First-principles data

Fm-3m LiH(100) on Fd-3m Si(100), fit 3 by r2SCAN+rVV10 → shortest distance across the interface 1.70 Å, interface dipole potential -2.57 eV